Computed values

YPd3Be2 (space group No. 191)
functional: r2SCAN meta-GGA
unit cell volume: 89.10 Å³
number of formula units Z: 1